* TaNb2N3 (P-62m, no. 189): r2SCAN heat of formation -1.3 eV per atom